First-principles data

Q: What does r2SCAN meta-GGA give for Cu14 Ni1 Si1 in #38?
A: The ΔE_hull is 31 meV atom⁻¹, the E_coh per atom is 4.02 eV/atom, the electronic DOS g(EF) is 0.32 per eV per atom, the γ_bare is 12.2 mJ/(mol K²) and the density is 8.91 g/cm^3.

Task: estimate the r2SCAN meta-GGA result for GeSi in Pmma.
Answer: molar heat capacity at constant volume at 50 K 8.4 J/(mol K), molar heat capacity at constant volume at 100 K 20.8 J/(mol K), molar heat capacity at constant volume at 200 K 36.4 J/(mol K), molar heat capacity at constant volume at 298 K 42.8 J/(mol K), molar heat capacity at constant volume at 600 K 48.0 J/(mol K) and molar heat capacity at constant volume at 1000 K 49.2 J/(mol K)

Q: What does r2SCAN meta-GGA give for In1 Rh1 Tb4 in #216?
A: The ΔE_hull is 0.0 meV atom⁻¹, the electronic DOS g(EF) is 0.56 per eV per atom, the γ_bare is 7.92 mJ/(mol K²) and the density is 8.92 g/cm^3.

Task: estimate the r2SCAN, harmonic result for Ga2 Mo1 Ti3 in #164.
Answer: upper bound of the lowest-frequency phonon gap divided by its lower bound (r²SCAN calculation, 1 without a gap) 1.00, r2SCAN-calculated energy of zero-point motion 38.7 meV atom⁻¹ and vibrational entropy S_vib at 298 K (r2SCAN) 165.6 J/(mol K)

Task: estimate the PBEsol+DMFT result for SrRu2O6 in P-31m.
Answer: γ 9.585 mJ/(mol K²)

Task: estimate the r2SCAN meta-GGA result for Mo1 Pt1 in #38.
Answer: ΔE_hull 77 meV atom⁻¹, E_coh per atom 5.93 eV/atom, electronic DOS g(EF) 0.71 per eV per atom, γ_bare 3.34 mJ/(mol K²), density 15.88 g/cm^3 and SOC-corrected formation energy -0.264 eV/atom
As measured, Mo1 Pt1 (phase not stated) has a density of 15.7 g/cm³ (approximate).

Task: estimate the r2SCAN+rVV10, harmonic result for NaCd2InTe4 in I-42m.
Answer: ratio of the frequencies just above and just below the lowest phonon gap in r2SCAN (1 for a gapless spectrum) 1.07, r2SCAN-calculated energy of zero-point motion 20.0 meV atom⁻¹ and vibrational entropy S_vib at 298 K (r2SCAN) 376.0 J/(mol K)

Task: estimate the PBEsol+DMFT result for Hf1 N2 Ti2 in #71.
Answer: γ 5.770 mJ/(mol K²)

Q: What does r2SCAN meta-GGA give for La2Ag2SnSi in P3m1?
A: The ΔE_hull is 31 meV atom⁻¹, the E_coh per atom is 4.23 eV/atom, the electronic DOS g(EF) is 0.11 per eV per atom, the γ_bare is 1.56 mJ/(mol K²), the density is 7.00 g/cm^3 and the SOC-corrected formation energy is -0.643 eV/atom.

Task: estimate the r2SCAN meta-GGA result for Rh3 Sc2 Si1 in #166.
Answer: ΔE_hull 49 meV atom⁻¹, E_coh per atom 5.87 eV/atom, electronic DOS g(EF) 0.61 per eV per atom, γ_bare 8.58 mJ/(mol K²) and density 7.52 g/cm^3

Task: estimate the r2SCAN meta-GGA result for Ag1 Au3 Pd4 in #10.
Answer: ΔE_hull 28 meV atom⁻¹, E_coh per atom 3.77 eV/atom, electronic DOS g(EF) 0.53 per eV per atom, γ_bare 9.92 mJ/(mol K²), density 14.46 g/cm^3 and SOC-corrected formation energy -0.085 eV/atom

Task: estimate the r2SCAN meta-GGA result for Mo5Mn in Cmmm.
Answer: ΔE_hull 67 meV atom⁻¹, E_coh per atom 5.16 eV/atom, electronic DOS g(EF) 0.60 per eV per atom, γ_bare 8.52 mJ/(mol K²) and density 9.70 g/cm^3

Task: estimate the r2SCAN meta-GGA result for La12 Mg3 Sc1 in #123.
Answer: ΔE_hull 39 meV atom⁻¹, E_coh per atom 3.54 eV/atom, electronic DOS g(EF) 1.04 per eV per atom, γ_bare 39.2 mJ/(mol K²) and density 5.39 g/cm^3

Q: What does r2SCAN meta-GGA give for La2Ag3 in Fdd2?
A: The ΔE_hull is 72 meV atom⁻¹, the E_coh per atom is 3.51 eV/atom, the electronic DOS g(EF) is 1.04 per eV per atom, the γ_bare is 12.20 mJ/(mol K²) and the density is 7.78 g/cm^3.

Task: estimate the PBEsol+DMFT result for Fe5 S4 in #87.
Answer: γ 100.98 mJ/(mol K²)

Task: estimate the PBEsol+DMFT result for Ca3 Cr1 N3 in #63 (at the lattice parameters of Ca3TiN3).
Answer: γ 32.081 mJ/(mol K²)

Task: estimate the r2SCAN+rVV10 result for TaRuS4 in Amm2.
Answer: ΔE_hull 97 meV atom⁻¹, E_coh per atom 5.43 eV/atom, electronic DOS g(EF) 0.32 per eV per atom, γ_bare 4.56 mJ/(mol K²), density 6.11 g/cm^3 and SOC-corrected formation energy -0.873 eV/atom

Task: estimate the r2SCAN+U+rVV10 result for Cs4Bi2MnCl12 in R-3m.
Answer: molar heat capacity at constant volume at 50 K 256 J/(mol K), molar heat capacity at constant volume at 100 K 372 J/(mol K), molar heat capacity at constant volume at 200 K 441 J/(mol K), molar heat capacity at constant volume at 298 K 458 J/(mol K), molar heat capacity at constant volume at 600 K 469 J/(mol K) and molar heat capacity at constant volume at 1000 K 473 J/(mol K)

Q: What does r2SCAN+U give for Fe1 O6 Sc2 Sn1 in #1?
A: The entropy of lattice vibrations at 50 K is 7 J/(mol K), the entropy of lattice vibrations at 100 K is 36 J/(mol K), the entropy of lattice vibrations at 200 K is 111 J/(mol K), the entropy of lattice vibrations at 298 K is 180 J/(mol K), the entropy of lattice vibrations at 600 K is 331 J/(mol K) and the entropy of lattice vibrations at 1000 K is 453 J/(mol K).

Task: estimate the r2SCAN+rVV10 result for FrHg2F7 in Cmmm.
Answer: ΔE_hull 29 meV atom⁻¹, electronic DOS g(EF) 0.24 per eV per atom, γ_bare 5.7 mJ/(mol K²), density 6.93 g/cm^3 and SOC-corrected formation energy -1.672 eV/atom

Q: What does r2SCAN+rVV10 give for Co1 Cr1 S2 in #115?
A: The molar heat capacity at constant volume at 50 K is 16.8 J/(mol K), the molar heat capacity at constant volume at 100 K is 44.4 J/(mol K), the molar heat capacity at constant volume at 200 K is 76.8 J/(mol K), the molar heat capacity at constant volume at 298 K is 88.0 J/(mol K), the molar heat capacity at constant volume at 600 K is 96.8 J/(mol K) and the molar heat capacity at constant volume at 1000 K is 98.8 J/(mol K).

Task: estimate the r2SCAN+rVV10 result for non-crystalline Si18.8Al10.9Y6.5O63.8 (remark: a learned potential made the glass).
Answer: lattice vibrational entropy at 300 K 1.80 k_B per atom and vibrational zero-point energy 93.5 meV atom⁻¹

Q: What does PBEsol+DMFT give for Pt2Mo-type MoNi2?
A: The γ is 6.159 mJ/(mol K²).

Task: estimate the PBEsol+DMFT result for Ir1 O4 Ru1 in #109.
Answer: γ 10.458 mJ/(mol K²)